Simulation summary

crystal; space group; method; result
Zr₂PON; Pnma; r2SCAN+rVV10; unit cell volume (40 atoms) 575.2 Å³
BeHgSi₂N₄; C222; DFT (PBEsol); cell volume V (Z = 2) 238.0 Å³
TiPO₄; Cmcm; DFT (PBE); "unit cell volume 265.9 Å³; number of formula units Z 4"
ordered Sn₀.₁₂₅Si₀.₈₇₅; Pm; DFT (PBE); "cell volume 176.7 Å³; number of atoms in the cell 8"
Sn₂Si₆C₇Ge; P3m1; DFT (LDA); "cell volume V 201.5 Å³; number of atoms in the cell 16"
MgTe; F4̄3m; DFT (r2SCAN); "unit cell volume 270.4 Å³; number of formula units Z 4"
InCo₂AsP; Fmm2; DFT (PBEsol); "unit cell volume 289.0 Å³; number of formula units Z 4"
GaAl₆P₇; I4̄m2; DFT (PBE); "unit-cell volume (28 atoms) 591.0 Å³; volume per atom 21.11 Å³"
TaWMo; Fmm2; EAM (force field); "unit cell volume (12 atoms) 196.8 Å³; volume per atom 16.40 Å³"
BaCaCu₂Si₂; P3̄m1; r2SCAN+SOC; "unit cell volume 134.7 Å³; number of formula units Z 1"
ScBi₄Mn₃O₁₂; C2; PBE+U; unit-cell volume (40 atoms) 527.6 Å³
CsLu5Se8; Immm; r2SCAN+rVV10; "conventional cell volume 791.6 Å³; number of formula units Z 2"
SbGaO₃; Pcca; DFT (r2SCAN); volume of the unit cell (20 atoms) 267.7 Å³
La5Sc; Cmmm; DFT (r2SCAN); "cell volume V (Z = 2) 427.1 Å³; volume per atom 35.59 Å³"
Ag3Te; P63/mmc; DFT (r2SCAN); "conventional cell volume (8 atoms) 166.6 Å³; volume per atom 20.82 Å³"
Rh₂CuAl₃; P3m1; WC; volume of the conventional unit cell (Z = 1) 83.91 Å³
Ca4Bi2O9; P-3c1; DFT (r2SCAN); "unit-cell volume 433.5 Å³; number of formula units Z 2"
wurtzite ZnO; P6₃mc; SevenNet-l3i5+D3(BJ) (machine-learned potential); conventional cell volume (4 atoms) 48.61 Å³
ordered Mg₀.₅Hg₀.₅SiAs₂; I4̄; DFT (r2SCAN); "unit cell volume 379.0 Å³; number of atoms in the cell 16"
Li₂SiWO₆; P4/m; PET-MAD-S 1.6 (machine-learned potential); "unit cell volume 94.45 Å³; number of formula units Z 1; volume per atom 9.445 Å³"
SrGaInS₄; P4/nbm; hybrid DFT (HSE06); "unit cell volume 349.5 Å³; number of formula units Z 2"
VSn; P2₁3; r2SCAN+SOC; "volume of the conventional unit cell 141.3 Å³; number of formula units Z 4; volume per atom 17.66 Å³"
LaCu2In3; P6/mmm; hybrid DFT (HSE06); unit cell volume (6 atoms) 129.9 Å³
Ti₂Rh₄GaSb; P4/mmm; DFT (r2SCAN); "cell volume 118.4 Å³; number of atoms in the cell 8"
Na₂ZnSiTe₄; I4̄2m; HSEsol; "volume of the conventional unit cell 439.5 Å³; number of formula units Z 2"
Li₂AuGa; F4̄3m; DFT (LDA); "unit-cell volume 225.3 Å³; number of atoms in the cell 16; volume per atom 14.08 Å³"
RbCeS₂; R3̄m; HSE03; cell volume (hexagonal axes, Z = 3) 362.0 Å³
AuAsO₄; C2/c; DFT (r2SCAN); volume of the conventional unit cell (Z = 4) 368.3 Å³
B1 RbCl; -; DFT (PBEsol); "cell volume (Z = 4) 280.2 Å³; volume per atom 35.03 Å³"
AgS₄Br; I4₁/a; WC; cell volume (Z = 4) 610.8 Å³
Pd₂HfGe₂; I4/mmm; DFT (PBEsol); "unit cell volume (10 atoms) 164.9 Å³; volume per atom 16.49 Å³"
Ti₁₇S₂₀; R3m; DFT (r2SCAN); "volume of the conventional unit cell (hexagonal axes) 1776 Å³; number of formula units Z 3; volume per atom 16.00 Å³"